DFT results

Task: estimate the r2SCAN result for Zr2TiNi [P4mm, tetragonal].
Answer: electrons per atom (filled shells, Zr 4d) 3.2, band centre from the Fermi level (filled shells, Zr 4d) -1.42 eV, electrons per atom (filled shells, Ti 3d) 2.9, band centre from the Fermi level (filled shells, Ti 3d) -1.62 eV, electrons per atom (filled shells, Ni 3d) 8.8 and band centre from the Fermi level (filled shells, Ni 3d) -2.23 eV